With GGA-PBEsol, we obtain for ScVO4 (P2/c) (-1.6% uniaxial strain along [010]) (remark: doubtful: two programs disagree under PBEsol) a static k value of 30.1.

Calculations on crystalline RuW on amorphous ZrO2 with 2 O/nm² between them with r²SCAN with HSE06 band edges (remark: a learned potential made the glass; doubtful) yield a barrier height ΦBp of 3.646 eV.

Calculations on orthorhombic Mn2PtO6 (P21212) with PBEsol+DMFT at 600 K with no U on the anions, paramagnetic, at long wavelengths yield a long-wavelength refractive index from DMFT of 3.28.

Calculations on Ti0.44Hf0.32Y0.24O1.88 glass with r²SCAN+rVV10 (remark: a learned potential made the glass; this method failed its lab check; its conductivities tend to be low) yield an Allen–Feldman κ at 100 K of 0.427 W m-1 K-1, an Allen–Feldman κ at 150 K of 0.611 W m-1 K-1, an Allen–Feldman κ at 200 K of 0.749 W m-1 K-1, an Allen–Feldman κ at 250 K of 0.848 W m-1 K-1, an Allen–Feldman κ at 400 K of 1.01 W m-1 K-1 and an Allen–Feldman κ at 500 K of 1.06 W m-1 K-1.